orthorhombic CsKHfO3 [Cmcm] was studied in r2SCAN shifted to the HSE06 gap, where its long-wavelength index of refraction equals 1.76, its electronic dielectric constant equals 3.11, its real refractive index (589 nm) equals 1.79, its long-wavelength birefringence equals 0.059, its Δn at 589 nm equals 0.063 and its Abbe value equals 44.